Compound, Symmetry, Theory, Result
Ca3TbAlTi3O12, Pc, "r2SCAN, harmonic", ratio of the lowest phonon gap's upper edge to its lower (1 if there is no gap) by r2SCAN 1.01; zero-point energy by r2SCAN 67.5 meV per atom; vibrational entropy at 298 K by r2SCAN 356 J/(mol K)
Ti3Nb2Mo3, Immm, r²SCAN, energy above hull 60 meV/atom; cohesive energy 5.52 eV/atom; states at Fermi level 1.27 per eV per atom; unenhanced Sommerfeld coefficient 24.00 mJ/(mol K²); density 7.79 g/cm³
SrMg2Ag2Ga2, R-3m, r²SCAN, energy above hull 102 meV/atom; cohesive energy 2.65 eV/atom; states at Fermi level 0.60 per eV per atom; unenhanced Sommerfeld coefficient 9.80 mJ/(mol K²); density 5.24 g/cm³
BaRh3Ge2, Imma, r²SCAN, energy above hull 0.0 meV/atom; cohesive energy 5.07 eV/atom; states at Fermi level 0.31 per eV per atom; unenhanced Sommerfeld coefficient 4.32 mJ/(mol K²); density 9.00 g/cm³